DFT results

RbMnHfS3 in Cmcm was studied in r²SCAN, where its site-projected magnetic moment of Mn equals 3.68 μ_B and its site-projected magnetic moment of Hf equals -0.19 μ_B.
TaTiB in Cmcm, No. 63 was studied in r²SCAN, where its site-projected magnetic moment of Ti equals 0.59 μ_B.